Simulation summary

With r²SCAN, we obtain for Pd3Rh2Ti4 (C2/m, no. 12) a mass density of 8.77 g/cc.

With r²SCAN, we obtain for Cu3AsTe4 (I-42m) a mass density of 6.079 g/cc, a nearest-neighbor distance averaged over all atoms of 2.561 angstrom, a unit cell dimension a of 5.983 angstrom, a lattice constant c of 11.84 angstrom and a mean As-site bond distance (CN = 4) of 2.696 angstrom.

With r2SCAN+rVV10, we obtain for amorphous Si0.9Mg0.1O1.478N0.281 (remark: a learned potential made the glass) a ρ of 2.56 g/cc.

With r²SCAN, we obtain for Fe90Ta10 glass (remark: a learned potential made the glass) a ρ of 8.98 g/cc.

Calculations on Bi14CrO24 (P1) with r²SCAN yield a mass density of 8.53 g/cc, an E_compound − E_competing phases of -2 meV per atom and a cohesive energy of 4.03 eV per atom.

With r²SCAN, we obtain for Fe2MgSr (I4/mmm, no. 139) a mass density of 3.84 g/cc, an E_compound − E_competing phases of 47 meV per atom, a cohesive energy of 3.20 eV per atom and a N(EF) of 0.80 per eV per atom.

Calculations on BaRb6I8 (Fm-3m, no. 225) with r²SCAN yield a mass density of 3.40 g/cc, an E_compound − E_competing phases of 13 meV per atom and a cohesive energy of 2.90 eV per atom.

With r2SCAN+rVV10, we obtain for MnYTe3 (Pnma, no. 62) a mass density of 6.58 g/cc, an E_compound − E_competing phases of 80 meV per atom, a cohesive energy of 4.06 eV per atom and a N(EF) of 0.24 per eV per atom.

With r2SCAN+rVV10, we obtain for amorphous As47Ge22Se31 (remark: a learned potential made the glass) a ρ of 4.68 g/cc.

In experiments on Cu2SiS3 (Cc), the density is 3.63 g/cm³ (low-temperature). Calculations on monoclinic Cu2SiS3 (Cc, no. 9) with r²SCAN yield a mass density of 3.99 g/cc, an E_compound − E_competing phases of 6 meV per atom and a cohesive energy of 4.10 eV per atom.

With a learned potential, we obtain for amorphous 87.6SiO2-12.4Sc2O3 (mol%) a ρ of 2.464 g/cc, a number of atoms per unit volume of 69.142 atoms/nm³ and a cation coordination number (average) of 4.284.

Experimentally, MnSi (P213) has a density of 5.9 g/cm³ (given as specific gravity). Calculations on FeSi-type MnSi with r²SCAN yield a mass density of 5.83 g/cc, an E_compound − E_competing phases of -11 meV per atom, a cohesive energy of 4.28 eV per atom and a N(EF) of 0.25 per eV per atom.